Simulation summary

| Compound | Symmetry | Functional | Result |
|---|---|---|---|
| Cu2DySi2 | I4/mmm | PET-OMat-S (machine-learned potential) | cell volume (10 atoms) 157.0 Å³ |
| HfTa3PbB4 | Imm2 | r2SCAN | cell volume (Z = 2) 243.9 Å³; volume per atom 13.55 Å³ |
| In2Al3GaP6 | Cm | PBEsol | cell volume (24 atoms) 532.7 Å³ |
| MgAl2SiN4 | I-4 | r2SCAN | cell volume (Z = 2) 167.5 Å³ |
| In$_4$Se$_5$S | I$\bar{4}$m2 | r2SCAN+rVV10 | cell volume 2109 Å³; number of formula units Z 8 |
| scandium indium nitride (ScInN$_2$) | Pna2$_1$ | r2SCAN | cell volume 239.0 Å³; number of formula units Z 4; volume per atom 14.94 Å³ |
| lead magnesium beryllium telluride (PbMg$_3$Be$_8$Te$_{12}$) | P1 | HSEsol | cell volume (Z = 1) 617.5 Å³ |
| Ti$_2$Pd$_5$Cu intermetallic | I4/mmm | GAM | cell volume 245.8 Å³; number of formula units Z 2 |
| Zn2I3Cl | C2 | r2SCAN+rVV10 | cell volume 406.4 Å³; number of formula units Z 2 |
| B33 ZrPt | - | r2SCAN0 | cell volume (8 atoms) 151.0 Å³; volume per atom 18.87 Å³ |
| Zr$_4$SiC$_2$N$_3$ | P3m1 | r2SCAN | cell volume 120.6 Å³; number of formula units Z 1 |
| Cu$_2$Hg$_2$SiSe$_5$ | Cc | r2SCAN+rVV10 | cell volume 939.2 Å³; number of formula units Z 4; volume per atom 23.48 Å³ |